DFT results

## Sn3TeS8 (space group R-3m)
HSE06 + spin-orbit coupling results
n_i at 600 K: 1.2e+16 cm^-3
n_i at 900 K: 4.6e+17 cm^-3

## iridium(III) sulfide (Ir2S3) (space group Pbcn)
HSE06 + spin-orbit coupling results
n_i at 900 K: 6.9e+15 cm^-3

## SrCa2SbN (space group P4/mmm)
HSE06 + spin-orbit coupling results
n_i at 600 K: 5e+15 cm^-3
n_i at 900 K: 1.7e+17 cm^-3

## Cu3NbSe2S2 (space group Cmm2)
r2SCAN + spin-orbit coupling results
n_i at 900 K: 1.3e+16 cm^-3